* NbMoFe₄ [F4̄3m, no. 216]: r2SCAN magnetisation μ0M 1.44 T, Fermi-level spin polarization 10 %